DFT (r2SCAN) run on AlFe9La2 (Cmmm) finished: local magnetic moment on La = -0.33 Bohr magnetons, local magnetic moment on Al = -0.16 Bohr magnetons
DFT (r2SCAN) run on YTaGe (P4/nmm) finished: mean atomic volume = 21.1 Å³/atom
hybrid DFT (HSE06) run on MgNiO6Pu (C2/c) finished: calculated energy band gap = 2.30 eV
DFT (r2SCAN) run on Ti3AlC (Pm-3m), dilute O solute on C's site finished: solution enthalpy at the solid solubility limit = 0.65 eV, ΔV = -3.3 Å³ per solute atom
DFT (r2SCAN) run on Cr6GaGe5Sc (Pm) finished: mean atomic volume = 15.3 Å³/atom
DFT (r2SCAN) run on FePd3Pt12 (P4/mmm) finished: average net Bader charge per Fe atom = 1.06 e, average net Bader charge per Pd atom = 0.18 e, average net Bader charge per Pt atom = -0.13 e
r2SCAN with HSE06 band edges run on boron subarsenide (AsB6), P on the As site, at the defect's most favorable μ limit finished: formation energy in the 0 charge state with the Fermi level at the valence band maximum = 0.06 eV
DFT (r2SCAN) run on Ni6PtRh2 (C2/m) finished: magnetisation μ0M = 0.79 T, DOS spin polarization at EF = -65 %
DFT (r2SCAN) run on wülfingite (H2O2Zn) finished: mh* (∥ b) = 2.4 m_0, hole effective mass along the c axis = 3.2 m_0, m*h,a = 7.7 m_0
r2SCAN+U run on natrochalcite-type H3NaNi2O10S2 finished: mh* (∥ b) = 1.5 m_0, mh at 3° to [100] = 4.6 m_0, hole effective mass at 3° from the c* axis = 21 m_0
DFT (r2SCAN) run on MgYSn2 (P4/mmm) finished: lattice parameter a = 4.754 Å, unit-cell parameter c = 4.363 Å, ρ = 5.904 g/cm^3, mean NN distance = 3.226 Å
r2SCAN+rVV10 run on Tl3Cu3Ta2S8 (C2), self-trapped hole (remark: no self-trapped carrier was found) finished: EST = 0.00 eV
r2SCAN+U run on Rb2MgVF6 (Fm-3m) finished: heat of formation = -3.32 eV/atom
DFT (r2SCAN) run on AlCoCrRu (F-43m) finished: chromium 3d occupation number per atom = 5.0, barycentre of the filled part of the Cr 3d band referenced to the valence band edge Ev = -2.10 eV, cobalt 3d occupation number per atom = 7.9, barycentre of the filled part of the Co 3d band referenced to the valence band edge Ev = -2.00 eV, ruthenium 4d occupation number per atom = 7.5, barycentre of the filled part of the Ru 4d band referenced to the valence band edge Ev = -2.84 eV
DFT (r2SCAN) run on Co2Ni7 (P-31m) finished: average formation energy E_f for a vacancy set = 1.58 eV
hybrid DFT (HSE06) run on baddeleyite-type O2Ti (P21/c) (remark: doubtful) finished: electron effective mass m* = 2.08 m_0; vs measured: O2Ti (anatase, I41/amd): electron mass 1 m_e (smallest effective mass, slightly oxygen-deficient)